Calculated properties

* MnNiSn(001) slab [Cmcm]: DFT-r2SCAN work function 3.85 eV
* SrMg6Al2 [P4/mmm], (112) surface: r2SCAN+rVV10 work function 3.83 eV